Within DFT (r2SCAN), monoclinic TlAgBeF<sub>4</sub> (P2<sub>1</sub>/m, No. 11) is found to have a principal EFG component V<sub>zz</sub> at the Tl site of -2.92 ×10²¹ V/m², a η<sub>Q</sub>(Tl) of 0.01, a principal EFG component V<sub>zz</sub> at the Ag site of 6.02 ×10²¹ V/m², a η<sub>Q</sub>(Ag) of 0.76, a principal EFG component V<sub>zz</sub> at the Be site of 0.033 ×10²¹ V/m² and a η<sub>Q</sub>(Be) of 0.40.

Within DFT (r2SCAN), monoclinic Cr<sub>2</sub>Fe<sub>3</sub>Rh<sub>4</sub> (C2/m, No. 12) is found to have a principal EFG component V<sub>zz</sub> at the Cr site of 1.70 ×10²¹ V/m², a η<sub>Q</sub>(Cr) of 0.84, a magnitude of the Cr quadrupole coupling constant of 6.17 MHz and a frequency of the uppermost Cr NQR line of 3.42 MHz.

Within DFT (r2SCAN), tetragonal ScHfNi<sub>2</sub>Sb<sub>2</sub> (I-42d, No. 122) is found to have a principal EFG component V<sub>zz</sub> at the Sb site of -1.35 ×10²¹ V/m², a η<sub>Q</sub>(Sb) of 0.66, a magnitude of the Sb quadrupole coupling constant of 17.7 MHz and a frequency of the uppermost Sb NQR line of 4.95 MHz.

Within r2SCAN+rVV10, triclinic C<sub>10</sub>H<sub>6</sub>CuN<sub>6</sub>O<sub>8</sub> (P-1, No. 2) is found to have a principal EFG component V<sub>zz</sub> at the Cu site of -18.3 ×10²¹ V/m², a η<sub>Q</sub>(Cu) of 0.03, a magnitude of the Cu quadrupole coupling constant of 97.2 MHz and a frequency of the uppermost Cu NQR line of 48.6 MHz.

Within DFT (r2SCAN), monoclinic CoSn<sub>2</sub> (C2/m, No. 12) is found to have a principal EFG component V<sub>zz</sub> at the Co site of -2.94 ×10²¹ V/m², a η<sub>Q</sub>(Co) of 0.86, a magnitude of the Co quadrupole coupling constant of 29.8 MHz and a frequency of the uppermost Co NQR line of 5.88 MHz.

ZnBeTe2 (Pmn21) was studied in r2SCAN+rVV10, where its principal EFG component V<sub>zz</sub> at the Zn site equals -0.63 ×10²¹ V/m², its η<sub>Q</sub>(Zn) equals 0.14, its magnitude of the Zn quadrupole coupling constant equals 1.85 MHz, its frequency of the uppermost Zn NQR line equals 0.554 MHz, its principal EFG component V<sub>zz</sub> at the Be site equals -0.034 ×10²¹ V/m² and its η<sub>Q</sub>(Be) equals 0.59.

Within DFT (r2SCAN), rhombohedral KTlO<sub>2</sub> (R-3m, No. 166) is found to have a principal EFG component V<sub>zz</sub> at the O site of -3.46 ×10²¹ V/m², a η<sub>Q</sub>(O) of 0.00, a magnitude of the O quadrupole coupling constant of 2.14 MHz and a frequency of the uppermost O NQR line of 0.642 MHz.

monoclinic Ba<sub>4</sub>RhAg (C2/c, No. 15) was studied in r2SCAN+rVV10, where its principal EFG component V<sub>zz</sub> at the Rh site equals 3.65 ×10²¹ V/m², its η<sub>Q</sub>(Rh) equals 0.83, its principal EFG component V<sub>zz</sub> at the Ag site equals 0.98 ×10²¹ V/m² and its η<sub>Q</sub>(Ag) equals 0.53.

Within DFT (r2SCAN), Hf3Zr3PtBi2 (P-62m) is found to have a principal EFG component V<sub>zz</sub> at the Hf site of -10.8 ×10²¹ V/m², a magnitude of the Hf quadrupole coupling constant of 883 MHz, a frequency of the uppermost Hf NQR line of 177 MHz, a principal EFG component V<sub>zz</sub> at the Zr site of 6.55 ×10²¹ V/m² and a η<sub>Q</sub>(Zr) of 0.93.

Within DFT (r2SCAN), cubic Ba<sub>6</sub>In<sub>2</sub>O (Fm-3m, No. 225) is found to have a principal EFG component V<sub>zz</sub> at the Ba site of 0.10 ×10²¹ V/m², a η<sub>Q</sub>(Ba) of 0.00, a magnitude of the Ba quadrupole coupling constant of 0.594 MHz, a frequency of the uppermost Ba NQR line of 0.297 MHz, a principal EFG component V<sub>zz</sub> at the In site of 0.00 ×10²¹ V/m² and a principal EFG component V<sub>zz</sub> at the O site of 0.00 ×10²¹ V/m².

Cu$_2$CeTl$_2$S$_4$ (No. 12) was studied in DFT (r2SCAN), where its principal EFG component V<sub>zz</sub> at the Tl site equals -3.36 ×10²¹ V/m², its η<sub>Q</sub>(Tl) equals 0.04, its principal EFG component V<sub>zz</sub> at the Cu site equals -0.82 ×10²¹ V/m², its η<sub>Q</sub>(Cu) equals 0.77, its magnitude of the Cu quadrupole coupling constant equals 4.38 MHz and its frequency of the uppermost Cu NQR line equals 2.40 MHz.

tetragonal CaYGa<sub>4</sub> (I-4m2, No. 119) was studied in DFT (r2SCAN), where its principal EFG component V<sub>zz</sub> at the Ca site equals -0.17 ×10²¹ V/m², its η<sub>Q</sub>(Ca) equals 0.00, its magnitude of the Ca quadrupole coupling constant equals 0.172 MHz, its frequency of the uppermost Ca NQR line equals 0.037 MHz, its principal EFG component V<sub>zz</sub> at the Y site equals -0.35 ×10²¹ V/m² and its η<sub>Q</sub>(Y) equals 0.00.

cubic TaNi<sub>4</sub>Ir (F-43m, No. 216) was studied in DFT (r2SCAN), where its principal EFG component V<sub>zz</sub> at the Ta site equals 0.00 ×10²¹ V/m², its principal EFG component V<sub>zz</sub> at the Ni site equals 0.83 ×10²¹ V/m², its η<sub>Q</sub>(Ni) equals 0.00, its magnitude of the Ni quadrupole coupling constant equals 3.25 MHz, its frequency of the uppermost Ni NQR line equals 1.63 MHz and its principal EFG component V<sub>zz</sub> at the Ir site equals 0.00 ×10²¹ V/m².

Within r2SCAN+U, Mg2MnWO6 (P21/c) is found to have a principal EFG component V<sub>zz</sub> at the Mg site of -1.85 ×10²¹ V/m², a η<sub>Q</sub>(Mg) of 0.33, a magnitude of the Mg quadrupole coupling constant of 8.89 MHz, a frequency of the uppermost Mg NQR line of 2.61 MHz, a principal EFG component V<sub>zz</sub> at the Mn site of -7.21 ×10²¹ V/m² and a η<sub>Q</sub>(Mn) of 0.84.

orthorhombic Mg<sub>2</sub>GaNbN<sub>4</sub> (Pmn2<sub>1</sub>, No. 31) was studied in DFT (r2SCAN), where its principal EFG component V<sub>zz</sub> at the Mg site equals -0.82 ×10²¹ V/m², its η<sub>Q</sub>(Mg) equals 0.52, its magnitude of the Mg quadrupole coupling constant equals 3.93 MHz, its frequency of the uppermost Mg NQR line equals 1.13 MHz, its principal EFG component V<sub>zz</sub> at the Ga site equals -1.77 ×10²¹ V/m² and its η<sub>Q</sub>(Ga) equals 0.48.

Within r2SCAN+rVV10, trigonal KTlTcBr<sub>6</sub> (P-31c, No. 163) is found to have a principal EFG component V<sub>zz</sub> at the Tc site of 0.025 ×10²¹ V/m², a η<sub>Q</sub>(Tc) of 0.00, a magnitude of the Tc quadrupole coupling constant of 0.077 MHz, a frequency of the uppermost Tc NQR line of 0.013 MHz, a principal EFG component V<sub>zz</sub> at the Br site of 33.8 ×10²¹ V/m² and a η<sub>Q</sub>(Br) of 0.17.